r²SCAN run on TaMn (space group Pm-3m) finished: bulk modulus = 254 GPa
r²SCAN run on PbZr3N (space group Cmcm) finished: bulk modulus = 127 GPa
r²SCAN run on PtY2As2 (space group P63mc) finished: bulk modulus = 100 GPa
r²SCAN run on Ti4B2C3 (space group P-3m1), no spin finished: bulk modulus = 256 GPa
r²SCAN run on CaGeF6 (space group P312) finished: bulk modulus = 46 GPa
r²SCAN run on NbTi2Zr3O (space group Fd-3m) finished: bulk modulus = 138 GPa
r²SCAN run on Ga2Ni9Ti (space group P4/mmm) finished: bulk modulus = 207 GPa
HSE03 run on CrTa5 (space group P-3m1) finished: bulk modulus = 201 GPa
MACE-MPA-0 (machine-learned potential) run on ZnCo4Cr3 (space group R-3m) finished: bulk modulus = 165 GPa
PET-OMat-S (machine-learned potential) run on Hf5Sn3B4N4 (space group Cm) finished: bulk modulus = 106 GPa
r²SCAN run on Co3Zr4Ge (space group Pm) finished: bulk modulus = 124 GPa
PBEsol run on Y4AsP2Te (space group Cmmm) finished: bulk modulus = 84 GPa
r²SCAN run on LiMn3O6 (space group C2/c) finished: bulk modulus = 124 GPa
r²SCAN run on Ir5Fe (space group P-62m) finished: bulk modulus = 326 GPa
r2SCAN+rVV10 run on CoTeSe (space group P3m1) finished: bulk modulus = 58 GPa
EAM (force field) run on AlCu5Co (space group R3m) finished: bulk modulus = 98 GPa